DFT results

Crystal  Symmetry  Case  Theory  Remark  Result
CaScAu4Zn2  R-3m, no. 166  -  r²SCAN  -  atomic volume 19 A^3/atom
Sc6AlB8O3  P-3m1, no. 164  -  r²SCAN  -  E_form -1.6 eV/atom
Rb3Np3TiS8  R-3m, no. 166  -  r²SCAN+rVV10  -  energy of cohesion 4.93 eV/atom; crystallographic density Dx 4.95 g/cm3; formation energy with SOC -1.789 eV/atom
HfNbZn4  F-43m  -  r²SCAN  metallic, and in good metals electrons carry most of the heat  Pugh's ductility index (B/G) 1.71; P-wave velocity VP 5.03 km/s; speed of sound (transverse waves) 2.89 km/s; Debye sound velocity vD 3.21 km/s; characteristic Debye temperature Θ 383 K; lower limit of lattice thermal conductivity 0.97 W/(m·K)
K2LiYI6  R3, no. 146  -  PET-MAD-S 1.6 (machine-learned potential)  without LO-TO splitting  highest phonon wavenumber at q = 0 (without LO–TO splitting) 184 cm⁻¹
Rb4PtO4  C2/m, no. 12  -  r²SCAN  -  electric field gradient Vzz at O 9.83 ×10²¹ V/m²; electric field gradient asymmetry η at the oxygen nucleus 0.23; absolute value of the nuclear quadrupole coupling constant of oxygen 6.08 MHz; highest nuclear quadrupole resonance frequency of oxygen 1.81 MHz
Ca(SCN)2·4H2O  P3221, no. 154  -  r²SCAN+rVV10  -  ΔE(VB1–VB2) 0.00 eV
a-In9As29Sb10Se52 (at.%)  -  -  r²SCAN+rVV10  a learned potential made the glass  constant-volume specific heat (harmonic approximation, 500 K) 0.288 J g⁻¹ K⁻¹; constant-volume specific heat (harmonic approximation, 600 K) 0.289 J g⁻¹ K⁻¹
Ba3P6O6N8  P-3, no. 147  -  r²SCAN  -  energy above the convex hull 0.0 meV per atom; energy of cohesion 5.35 eV/atom; crystallographic density Dx 4.43 g/cm3
TiTe2  P63/mmc, no. 194  -  rVV10  -  lowest zone-center optical phonon frequency (negative if imaginary) 24.61 cm⁻¹
CoSn2  I4/mcm, no. 140  platinum atom occupying a tin lattice site, on 1 of 16 sublattice sites  HSEsol  -  density of electronic states g(E) within roughly 0.4 eV on either side of the Fermi level 0.366 states/eV per atom
TlF3  Pnma  -  r²SCAN  -  electric field gradient Vzz at Tl -15.1 ×10²¹ V/m²; electric field gradient asymmetry η at the thallium nucleus 0.15